Q: What does DFT-PBEsol give for TaRuAs (F-43m)?
A: The lowest zone-center optical phonon frequency (negative if imaginary) is 180.4 1/cm and the birefringence (ne − no) is 0.000.

Task: estimate the r2SCAN+SOC result for AuAgSn (Imm2).
Answer: enthalpy of formation -0.04 eV atom⁻¹

Q: What does DFT-PBEsol give for Ba2LaTaO6 (R-3) (+2.4% uniaxial strain along [1-100]) (remark: doubtful: the cells may differ in a second way, such as a distortion that only some of them made, so their differences needn't come from the stated change)?
A: The uniaxial normal stress (compression negative) is 2.817 GPa.

Task: estimate the N12 result for the neutral B_i defect in VMnNi14 (P4/mmm) (32-atom simulation cell).
Answer: density of states within about 0.4 eV of the Fermi energy 1.401 states/eV per atom, spin polarization near the Fermi level -12.05 %, net spin magnetic moment per cell 10.88 μB and largest single-site spin moment (m_max) 2.883 μB